Computed values

| Crystal | Space group | Functional | Remark | Result |
|---|---|---|---|---|
| NbRhPtCu | I-4m2 | r2SCAN+SOC | - | unit cell volume 115.7 Å³; number of atoms in the cell 8; volume per atom 14.46 Å³ |
| PdGe | F-43m | r2SCAN | - | unit cell volume (8 atoms) 173.3 Å³ |
| C15 ZrV2 | Fd-3m | MS2 | - | unit cell volume (24 atoms) 394.8 Å³ |
| Na2SrGeS4 | R3c | MS2 | - | unit cell volume (hexagonal axes) 3344 Å³; number of atoms in the cell 144 |
| Hf2N2Te | Immm | r2SCAN | - | unit cell volume (Z = 2) 189.9 Å³ |
| Ga3Al2P5 | R3m | GFN1-xTB (tight binding) | - | unit cell volume (hexagonal axes) 660.9 Å³; number of atoms in the cell 30 |
| Cs2B4O7 | P-1 | r2SCAN+rVV10 | - | unit cell volume 766.5 Å³; number of atoms in the cell 52 |
| GaAlBSb3 | Cm | SevenNet-0 (machine-learned potential) | - | unit cell volume 302.4 Å³; number of formula units Z 2; volume per atom 25.20 Å³ |
| Ag2ScF6 | Pnnm | r2SCAN | - | unit cell volume (18 atoms) 291.2 Å³ |
| ZrTi2Ge | P42/n | r2SCAN | - | unit cell volume 593.0 Å³; number of formula units Z 8 |
| Mn3Sb | Cmcm | r2SCAN | - | unit cell volume 288.8 Å³; number of atoms in the cell 16; volume per atom 18.05 Å³ |
| Ag3CuBr8 | R-3m | N12 | - | unit cell volume (hexagonal axes, Z = 3) 908.4 Å³ |
| Cd5Sn3Ge2N10 | Pna21 | r2SCAN | - | unit cell volume (80 atoms) 1166 Å³ |
| PtZnGe | R-3m | PBEsol | - | unit cell volume (hexagonal axes) 310.1 Å³; number of atoms in the cell 18 |
| C10HgMn2O10 | P-1 | r2SCAN+rVV10 | - | unit cell volume (Z = 1) 338.9 Å³ |
| LiVO2 | R3m | CHGNet 0.3.0 (machine-learned potential) | doubtful: it relaxed to a cell whose proportions differ from the given one's by over 8% | unit cell volume (hexagonal axes, Z = 3) 118.9 Å³ |
| PdRhIn2 | Fm-3m | LDA | - | unit cell volume (Z = 4) 258.4 Å³ |
| La5TlSeS3 | Cm | SOGGA | - | unit cell volume (Z = 2) 529.9 Å³ |
| Sc4SbS3 | Pmm2 | HISS | - | unit cell volume (8 atoms) 159.1 Å³ |
| PbMg2SnO6 | R-3 | r2SCAN+rVV10 | - | unit cell volume (hexagonal axes) 697.8 Å³; number of formula units Z 6; volume per atom 11.63 Å³ |
| CuHf2Ge2Se6 | Pmn21 | r2SCAN+D4 | - | unit cell volume 523.6 Å³; number of formula units Z 2 |
| Y8PtSe3S4 | R-3m | r2SCAN | - | unit cell volume (hexagonal axes) 1093 Å³; number of atoms in the cell 48 |
| Cu2InAlS4 | I-42m | r2SCAN | - | unit cell volume 314.6 Å³; number of atoms in the cell 16 |
| CdAsSe3 | R-3 | rVV10 | - | unit cell volume (hexagonal axes, 30 atoms) 797.4 Å³ |
| HfV2 | I41/amd | r2SCAN | - | unit cell volume (Z = 4) 201.2 Å³ |
| Li2TlCl3 | Immm | r2SCAN+SOC | - | unit cell volume (Z = 2) 268.9 Å³ |
| Cs2AgIrCl6 | P-3m1 | r2SCAN | - | unit cell volume (10 atoms) 299.1 Å³ |
| carbon dioxide | C2 | HISS | - | unit cell volume (Z = 8) 214.7 Å³ |
| MgLaAg2 | Fm-3m | PET-MAD-S 1.6 (machine-learned potential) | - | unit cell volume 377.0 Å³; number of atoms in the cell 16 |
| 2H-LiNbSe2 | - | r2SCAN+rVV10 | - | unit cell volume 143.8 Å³; number of atoms in the cell 8 |
| HfMoN2 | Pmm2 | r2SCAN+rVV10 | - | unit cell volume (4 atoms) 43.19 Å³; volume per atom 10.80 Å³ |
| Ir2FeNi | I-4m2 | PET-OMat-S (machine-learned potential) | - | unit cell volume (Z = 2) 103.7 Å³ |